Simulation summary

LiOs2Be7Si2 (No. 156)
functional: r2SCAN
net magnetic moment per formula unit: 0.00 μB